Q: What does r²SCAN+rVV10 give for Ba2ScGaSe5 in Cmc21, #36?
A: The bulk modulus is 43 GPa.

Q: What does r²SCAN+rVV10 with HSE06 band edges give for Er vacancy in CsErCdTe3 in Cmcm (in the growth that favours it most) (remark: further charges may be stable)?
A: The formation energy ΔEf with the Fermi level at the center of the bandgap is 0.83 eV.

Q: What does r²SCAN give for Li3CdGa in P21/m?
A: The σ_abs/V for a small spherical nanoparticle in water at λ = 400–700 nm is 19 μm²/μm³ and the σ_abs/V for a small spherical nanoparticle in water at λ = 700–1350 nm is 7.8 μm²/μm³.

Q: What does r²SCAN + SOC give for InGa2N3 in Cc, #9 (remark: The undoped crystal's own electrons and holes change the coefficient by 10 μV/K or more up to 10¹⁸ per cm³ at 900 K, and the second set's often at heavier doping and lower temperature too. Those values hang on the gap, and on giving electrons and holes the same relaxation time. r2SCAN usually makes a gap too narrow. HSE06 gives these bands a gap of 1.92 eV)?
A: The undoped thermopower S at 900 K with relaxation time inversely proportional to the DOS is -597 uV/K.

Q: What does r²SCAN give for the 119Sn Mössbauer spectrum of In4Ga5Sn in P4/nmm?
A: The Sn IS vs. CaSnO3 or SnO2 is 3.16 mm/s, the tin quadrupole splitting Δ is -0.01 mm/s, the main component Vzz of the EFG tensor at Sn is 0.123 ×10²¹ V/m² and the asymmetry parameter of the electric field gradient at Sn is 0.04.

Task: estimate the r²SCAN+D4 result for SrBeSbH in P3m1.
Answer: formation energy from the elements -0.74 eV per atom

Task: estimate the HSE result for aluminum on the zinc site (Al_{Zn}) in zinc blende ZnSe in F-43m, #216 (remark: shallow levels aren't counted).
Answer: only stable charge state 1 e

Q: What does r²SCAN+D3(BJ) give for MgPdO3 in P6322, #182?
A: The reciprocal of the direction-averaged inverse hole effective mass is 3.167 m_0.

Task: estimate the r²SCAN + SOC result for C10H16O2 in Cc, #9.
Answer: spin-orbit-induced spin splitting in the valence band 2 meV and CB spin splitting 0.00 meV

Task: estimate the r²SCAN with HSE06 band edges result for H vacancy in NaPO3NH3 in P63 (in equilibrium with the phases into which the crystal would decompose).
Answer: defect formation energy ΔHD,q (q = +1, EF = EV) 1.15 eV, defect formation energy ΔHD,q (q = 0, EF = EV) 2.43 eV and defect formation energy ΔHD,q (q = -1, EF = EV) 4.75 eV

Q: What does HSE give for Cu2ZnSnSe3S in Cm?
A: The formation energy from the elements is -0.54 eV per atom.

Q: What does r²SCAN+rVV10 give for Ga2Te3 in Imm2 (at 600 K)?
A: The phonon thermal conductivity in the a direction inside one 100 nm grain is 2.4 W/mK, the single-grain lattice thermal conductivity κl (b axis, 100 nm grain) is 1.1 W/mK and the c-axis lattice thermal conductivity of a single 100 nm grain is 0.95 W/mK.

Q: What does r²SCAN give for Sc3Cu in Pnma, #62?
A: The formation energy from the elements is -0.13 eV per atom.

Task: estimate the r²SCAN result for ScZrMnNi3 in R3m, #160.
Answer: average atomic basin volume of scandium from Bader analysis 10.8 Å³, average atomic basin volume of zirconium from Bader analysis 14.8 Å³, average atomic basin volume of manganese from Bader analysis 13.8 Å³ and average atomic basin volume of nickel from Bader analysis 15.4 Å³

Q: What does r²SCAN give for Y5GeSe4 in I4/m (remark: metallic, and in good metals electrons carry most of the heat)?
A: The B/G is 1.67, the longitudinal speed of sound is 5.00 km s⁻¹, the shear-wave speed cs is 2.88 km s⁻¹, the average speed of sound is 3.20 km s⁻¹, the Debye temperature θD is 329 K and the minimum lattice contribution to the thermal conductivity is 0.71 W/mK.

Q: What does GGA-PBEsol give for WGe4C5 in R3m?
A: The V/N is 12.1 Å³/atom.